## HgCu3Sr4 [P-6m2]
r2SCAN results
unit cell volume (Z = 1): 267.6 Å³
volume per atom: 33.45 Å³

## BaCu3Si [Pmma]
r2SCAN results
unit cell volume: 220.2 Å³
number of formula units Z: 2

## Nd10OSe14 [I41/acd]
revPBE results
unit cell volume: 5292 Å³
number of formula units Z: 8

## Mo2TiHfN2 [Pm]
r2SCAN results
unit cell volume: 76.41 Å³
number of formula units Z: 1